Calculated properties

When Hf<sub>2</sub>CrMn<sub>3</sub> (space group R-3m) is calculated with r2SCAN (remark: doubtful; without LO-TO splitting), the maximum zone-center phonon frequency (no LO-TO splitting) is 342 cm^-1.

We ran r2SCAN shifted to the HSE06 gap on GaBF<sub>4</sub> (space group I-42m) and found that its long-wavelength index of refraction is 1.52, its high-frequency dielectric constant ε<sub>∞</sub> is 2.31, its real part of the complex refractive index at 589 nm is 1.54, its Δn (long-wavelength limit) is 0.009, its optical birefringence at 589 nm is 0.009 and its Abbe no. is 34.

When KSeF5 (space group Pnma) is calculated with r2SCAN, the minimum Se–F interatomic distance is 1.74 angstrom and the minimum K–F interatomic distance is 2.77 angstrom.

We ran PET-OMAD-S (machine-learned potential) on ScBiO<sub>3</sub> (space group Cc) (+3% biaxial strain in the (001) plane) and found that its frequency of the lowest Γ-point optical mode (negative values denote imaginary frequencies) is 18.16 cm^-1.

When mobile electrons in Al<sub>4</sub>SiO<sub>8</sub> (space group C2/m) is calculated with HSE06 + spin-orbit coupling, the (S²σ/τ)_max at room temperature is 2.7 ×10¹⁰ W/(m K² s), the (S²σ/τ)_max at T = 600 K is 7.4 ×10¹⁰ W/(m K² s) and the (S²σ/τ)_max at T = 900 K is 13 ×10¹⁰ W/(m K² s).

We ran r2SCAN+rVV10 with HSE06 band edges on I-site F in alpha-BeI<sub>2</sub> and found that its (0/2-) defect level above the top of the valence band is 4.37 eV and its (0/2-) defect level below the bottom of the conduction band is 0.41 eV.

When alpha-cristobalite BeF<sub>2</sub> (space group P4<sub>1</sub>2<sub>1</sub>2) is calculated with r2SCAN, the Be-site V<sub>zz</sub> is 0.027 ×10²¹ V/m², the η of the EFG at Be is 0.95, the absolute value of the nuclear quadrupole coupling constant of beryllium is 0.035 MHz, the maximum beryllium nuclear quadrupole resonance (NQR) frequency is 0.020 MHz, the F-site V<sub>zz</sub> is 9.88 ×10²¹ V/m² and the η of the EFG at F is 0.23.

We ran r2SCAN+rVV10 on FrPbAs (space group R3m) and found that its heat of formation is -0.44 eV atom⁻¹.

When TbYAg<sub>2</sub>Se<sub>4</sub> (space group Cmm2) is calculated with r2SCAN, the average electron effective mass is 0.42 m0.

When a neutral missing Se atom in NaCl-type SnSe (Se-rich) is calculated with r2SCAN+rVV10, the defect formation energy without geometry optimisation is 2.71 eV and the net moment change is 0.0 μ_B.

When the interface of AlAs with Al<sub>x</sub>Ga<sub>1−x</sub>As (x = 0.3125) on a (110) GaAs substrate is calculated with HSE06 + spin-orbit coupling, the conduction band offset of Al<sub>0.3125</sub>Ga<sub>0.6875</sub>As with respect to AlAs is 0.152 eV, the valence band offset of AlAs with respect to Al<sub>0.3125</sub>Ga<sub>0.6875</sub>As is -0.402 eV, the calculated band gap of AlAs is 1.969 eV and the calculated band gap of Al<sub>0.3125</sub>Ga<sub>0.6875</sub>As is 1.719 eV.

When the (011) surface plane of Sc<sub>3</sub>SiS<sub>2</sub> (space group Immm) (outermost layer half a plane of Sc, subsurface S, Sc and Si) is calculated with r2SCAN, the E<sub>vac</sub> − E<sub>F</sub> is 2.19 eV.

When Y<sub>3</sub>Zn<sub>3</sub>Al (space group C2/m) is calculated with r2SCAN, the optical reflectivity R at 450 nm is 43 %, the optical reflectivity R at 550 nm is 51 %, the optical reflectivity R at 633 nm is 57 % and the optical reflectivity R at 650 nm is 59 %.

When C<sub>15</sub>H<sub>11</sub>NOS<sub>2</sub> (space group P-1) is calculated with r2SCAN+rVV10, the elastic tensor component C<sub>45</sub> is -0.6 GPa, the elastic tensor component C<sub>46</sub> is 0.2 GPa and the elastic tensor component C<sub>56</sub> is -1.9 GPa.

When V<sub>2</sub>MoB<sub>2</sub> (space group P4/mbm) is calculated with r2SCAN, the nearest-neighbour spacing d(B–B) is 1.81 angstrom, the minimum V–B interatomic distance is 2.29 angstrom and the minimum Mo–B interatomic distance is 2.37 angstrom.

When electrons in AgMgAlF6 (space group P-31c) is calculated with r2SCAN + spin-orbit coupling, the (S²σ/τ)_max at room temperature is 3.1 ×10¹⁰ W/(m K² s) and the (S²σ/τ)_max at T = 900 K is 17 ×10¹⁰ W/(m K² s).